DFT results

Al2 Au1 Ba1 Zn1 (I4mm) by rev-vdW-DF2 -> cell volume V (Z = 2) 225.2 Å³
Co2 Cu1 Ge3 (P6_3/mcm) by DFT (r2SCAN) -> unit-cell volume 168.2 Å³, number of atoms in the cell 12, volume per atom 14.02 Å³
C2 Nb1 Ta1 (C2/m) by SevenNet-0 (machine-learned potential) -> unit cell volume 272.3 Å³, number of formula units Z 6
argyrodite-type Ag7AsS6 by LAK -> volume of the conventional unit cell 1264 Å³, number of formula units Z 4
Al2 Mn1 Ta1 (P4/mmm) by DFT (r2SCAN) (remark: doubtful: it relaxed to a cell whose proportions differ from the given one's by over 8%) -> unit cell volume 61.03 Å³, number of atoms in the cell 4
Li1 Na8 Te1 (Cmcm) by DFT (PBE) -> unit cell volume (Z = 4) 1360 Å³, volume per atom 33.99 Å³
fluorite-type cobalt disilicide (Fm-3m) by GFN1-xTB (tight binding) -> unit-cell volume 164.2 Å³, number of formula units Z 4
Li1 O1 Rb1 (Cmce) by DFT (r2SCAN) -> volume of the conventional unit cell (Z = 8) 391.7 Å³, volume per atom 16.32 Å³
Al2 As1 P1 (Pmm2) by GFN1-xTB (tight binding) -> unit-cell volume 257.8 Å³, number of formula units Z 3, volume per atom 21.48 Å³
Co1 Ni1 (R-3m) by DFT (r2SCAN) -> volume of the unit cell (hexagonal axes) 63.54 Å³, number of formula units Z 3
Nb5 Ni4 P4 (I4/m) by DFT (PBE) -> cell volume (26 atoms) 351.5 Å³, volume per atom 13.52 Å³
HgSbP (P3m1) by r²SCAN+rVV10 -> cell volume 71.82 Å³, number of formula units Z 1
Au2 Co4 Mn2 N1 (I4/mmm) by DFT (PBEsol) -> volume of the unit cell 207.1 Å³, number of atoms in the cell 18
KI2O5F (Pc) by r²SCAN+rVV10 -> unit-cell volume 323.8 Å³, number of formula units Z 2, volume per atom 17.99 Å³
Bi1 Sb7 Se3 Te3 (Cm) by DFT (PBE) -> unit-cell volume (Z = 2) 884.6 Å³
UMnAl2 (Cmcm) by DFT (r2SCAN) -> unit cell volume 275.2 Å³, number of atoms in the cell 16
Hf4NbRhBi2 (I4/mcm) by r²SCAN+rVV10 -> cell volume V (32 atoms) 667.5 Å³
Ga1 In3 N5 Y1 (R3m) by SOGGA -> unit cell volume (hexagonal axes) 450.5 Å³, number of formula units Z 3
Al3 Nb2 (P4/m) by HISS+SOC -> volume of the unit cell 161.6 Å³, number of atoms in the cell 10, volume per atom 16.16 Å³
Ba1 Fe6 O10 (Fm-3) by r²SCAN+U -> volume of the conventional unit cell 2302 Å³, number of atoms in the cell 136
Hf2 S5 Se1 Zr1 (P3m1) by r²SCAN+rVV10 -> volume of the unit cell (Z = 1) 206.2 Å³
Br1 O2 W1 (P4/mmm) by DFT (LDA) -> unit-cell volume (4 atoms) 72.65 Å³
Sc1 Se2 (P-1) by DFT (LDA) -> unit cell volume (6 atoms) 135.1 Å³
LaAgHg (P-6m2) by DFT (r2SCAN) -> unit-cell volume 76.08 Å³, number of formula units Z 1